hafnium germanide (HfGe) (Cmcm) | DFT (r2SCAN) | E above hull: 23 meV/atom | E_coh per atom: 5.79 eV per atom | N(EF): 0.30 per eV per atom | unrenormalized Sommerfeld coefficient γ0: 1.42 mJ/(mol K²) | volumetric mass density: 11.51 g/cm^3 | heat of formation with spin-orbit effects included: -0.674 eV per atom
intermetallic Ta2CrIr (P4/mmm), biaxially strained by -3.6% in the (001) plane | PBEsol+DMFT | electronic specific heat coefficient: 6.300 mJ/(mol K²)
scandium titanium nitride (Sc5Ti3N8) (R-3m) | r²SCAN, harmonic, at constant volume | Cv (r2SCAN, harmonic, T = 298 K): 294 J/(mol K)
intermetallic MgTa2Rh3 (P4/mmm) | DFT (r2SCAN) | E above hull: 54 meV/atom | E_coh per atom: 6.20 eV per atom | N(EF): 0.71 per eV per atom | unrenormalized Sommerfeld coefficient γ0: 10.02 mJ/(mol K²) | volumetric mass density: 12.42 g/cm^3 | heat of formation with spin-orbit effects included: -0.543 eV per atom
intermetallic Co5PdAl6 (Cmmm), [010] axis strained by +1.5%, remaining dimensions unchanged | PBEsol+DMFT | electronic specific heat coefficient: 35.80 mJ/(mol K²)
tau7-Fe2Al3Si3 | r²SCAN+DMFT at 600 K with a fixed double counting | spectral weight on magnetic ions normalised to the total at the poorer edge of the DMFT energy gap, assigned 0 if there is no gap or a broad band sets it: 0.00 % | electronic heat capacity coefficient by DMFT: 5.44 mJ/(mol K²)
yttrium niobium oxide (Y2NbO5) (C2/m) | PET-MAD, harmonic, at constant volume, on a structure that the potential relaxed and DFT didn't | MLIP harmonic CV(298 K): 158.4 J/(mol K)
CuCoOS (P2_1/m) | DFT (r2SCAN) | E above hull: 468 meV/atom | E_coh per atom: 3.93 eV per atom | N(EF): 0.30 per eV per atom | unrenormalized Sommerfeld coefficient γ0: 2.84 mJ/(mol K²) | volumetric mass density: 4.87 g/cm^3
erbium osmium silicide (ErOs2Si2) (I4/mmm) | DFT (r2SCAN) (remark: 4f levels left out) | E above hull: 0.0 meV/atom | N(EF): 0.52 per eV per atom | unrenormalized Sommerfeld coefficient γ0: 6.10 mJ/(mol K²) | volumetric mass density: 12.2 g/cm^3 | heat of formation with spin-orbit effects included: -0.786 eV per atom
intermetallic LaCu4Zn2 (I4/mmm) | DFT (r2SCAN) | E above hull: 24 meV/atom | E_coh per atom: 3.41 eV per atom | N(EF): 0.40 per eV per atom | unrenormalized Sommerfeld coefficient γ0: 6.65 mJ/(mol K²) | volumetric mass density: 8.11 g/cm^3
γ-Y2Si2O7 | DFT (r2SCAN) | heat capacity Cv at 50 K: 25 J/(mol K) | heat capacity Cv at 100 K: 74 J/(mol K) | heat capacity Cv at 200 K: 145 J/(mol K) | heat capacity Cv at 298 K: 187 J/(mol K) | heat capacity Cv at 600 K: 242 J/(mol K) | heat capacity Cv at 1000 K: 262 J/(mol K)
intermetallic CoSn2 (I4/mcm) | PBEsol+DMFT | electronic specific heat coefficient: 4.752 mJ/(mol K²)
yttrium iron carbide (Y12Fe5C15) (P-62m) | DFT (r2SCAN) | E above hull: 0.0 meV/atom | E_coh per atom: 6.25 eV per atom | N(EF): 0.27 per eV per atom | unrenormalized Sommerfeld coefficient γ0: 20.5 mJ/(mol K²) | volumetric mass density: 5.29 g/cm^3
Mo12Co3Ir (Fm-3) | PBEsol+DMFT | electronic specific heat coefficient: 92.40 mJ/(mol K²)
Pd5Al3 | DFT (r2SCAN) | relative volume of formation: -6.60 % | formation enthalpy: -664.8 kJ/mol | energy with respect to the most stable combination of other phases: 0.232 kJ/mol
Pd8TeSe (C2), biaxially strained by -1% in the (001) plane | PBEsol+DMFT | electronic specific heat coefficient: 15.37 mJ/(mol K²)
intermetallic Y2IrPd3In2 (P3m1) | DFT (r2SCAN) | E above hull: 47 meV/atom | E_coh per atom: 4.86 eV per atom | N(EF): 0.53 per eV per atom | unrenormalized Sommerfeld coefficient γ0: 10.08 mJ/(mol K²) | volumetric mass density: 9.52 g/cm^3 | heat of formation with spin-orbit effects included: -0.794 eV per atom
Sc2ZrP3 (Pnma) | DFT (r2SCAN) | E above hull: 0.0 meV/atom | E_coh per atom: 5.65 eV per atom | N(EF): 0.23 per eV per atom | unrenormalized Sommerfeld coefficient γ0: 3.24 mJ/(mol K²) | volumetric mass density: 4.07 g/cm^3
Ti5Fe2Ru8Sn2Si3 (C2/m) | r²SCAN+rVV10, quasi-harmonic to first order, at constant pressure, with the electrons' part, if any | r2SCAN isobaric heat capacity at 300 K: 454 J/(mol K)
intermetallic Fe4Al3 (I4/mmm) | PBEsol+DMFT | electronic specific heat coefficient: 149.03 mJ/(mol K²)
Th2Os2Ge2C (C2/m) | DFT (r2SCAN) | E above hull: 0.0 meV/atom | E_coh per atom: 6.81 eV per atom | N(EF): 0.62 per eV per atom | unrenormalized Sommerfeld coefficient γ0: 10.29 mJ/(mol K²) | volumetric mass density: 12.55 g/cm^3 | heat of formation with spin-orbit effects included: -0.598 eV per atom
V2Co4PtGeSi4 (I4mm) | PBEsol+DMFT | electronic specific heat coefficient: 38.15 mJ/(mol K²)
Ca2VN3 (C2/c) | DFT (r2SCAN) | vibrational entropy at 50 K: 5.4 J/(mol K) | vibrational entropy at 100 K: 25.2 J/(mol K) | vibrational entropy at 200 K: 73.2 J/(mol K) | vibrational entropy at 298 K: 114.0 J/(mol K) | vibrational entropy at 600 K: 202.8 J/(mol K) | vibrational entropy at 1000 K: 275.4 J/(mol K)
CuAu-ordered CuAlSe2 (P-4m2) | PET-OMAD-S (machine-learned potential) | lowest zone-centre optic mode frequency (negative when imaginary): 66.92 cm⁻¹ | average linear thermal expansion coefficient at 300 K: 5.524 ppm/K | Grüneisen coefficient at a temperature of 300 K: 0.653 | isobaric heat capacity Cp at T = 300 K: 92.40 J/(mol K) | S at 298.15 K: 136.64 J/(mol K)